DFT results

Bi₂OS₂ (space group P4/nmm, #129) by vdW-DF-cx -> energy of formation -0.75 eV per atom
YNiHfN₃ (space group R3m, #160) by r2SCAN -> energy of formation -1.17 eV per atom
Au₄Cu₃Li (space group I4/mmm, #139) by LDA (remark: doubtful: it includes the strain energy of another functional's geometry) -> energy of formation -0.19 eV per atom
TaVMo₂ (space group C2/m, #12) by AM05 -> energy of formation -0.07 eV per atom